First-principles data

## Hf3O3N2 [Cm], C on N's site, site 2a at 0.56 0 0.36
r²SCAN with HSE06 band edges results
remark: further charges may be stable
zero-phonon line for electron capture in charge state 0: 3.03 eV
reorganisation energy λ for electron capture by a centre of charge 0: 0.72 eV
mean energy of the phonons coupled to electron capture by a center of charge 0: 61 meV
Huang–Rhys factor S (lower bound, electron capture, q = 0): 11.8
luminescence peak if a centre of charge 0 captures an electron radiatively: 2.31 eV

## Dy2CF2 [P-3m1, no. 164]
DFT (r2SCAN) results
electron effective mass for density of states calculations: 1.3 m_0
conduction-band effective DOS at 300 K: 3.9e+19 cm^-3
energy separation to the next conduction band: 3.04 eV
effective mass of a hole (m*h): 2.3 m_0
density-of-states mass md* for holes: 8.1 m_0
effective density of states in the valence band at 300 K: 5.8e+20 cm^-3

## ZnRh5S8 [F-43m, no. 216]
DFT (r2SCAN) results
energy above the ground-state hull: 62 meV atom⁻¹
atomisation energy per atom: 4.35 eV/atom
density ρ: 5.69 g cm⁻³

## Au (111)/SnSe (100) [Pnma] Schottky contact
r²SCAN+rVV10 with HSE06 band edges results
remark: this method failed a lab check: a barrier's change between two metals on one substrate
φBn: 0.618 eV
φBp: 0.365 eV

## Fe2B7 [Pbam, no. 55]
DFT (r2SCAN) results
ρλ along the worst axis: 82.3 ×10⁻¹⁶ Ω m²

## Cs2ZnH4 [Pnma, no. 62]
DFT (r2SCAN) results
hole effective mass along the a axis: 2.2 m_0
effective mass of holes in the c direction: 3.4 m_0
b-axis hole effective mass: 7.2 m_0

## Hf3Mn8Al [Cm, no. 8]
DFT (r2SCAN) results
Vzz at the Al nucleus: -0.68 ×10²¹ V/m²
EFG asymmetry parameter η at the Al site: 0.85
Al quadrupolar coupling constant CQ (absolute value): 2.42 MHz
highest pure quadrupole resonance frequency of aluminum: 0.656 MHz

## InY2AlN4 [I-4, no. 82]
DFT (PBEsol) results
remark: without LO-TO splitting
highest-frequency Γ mode without LO–TO splitting: 617 cm-1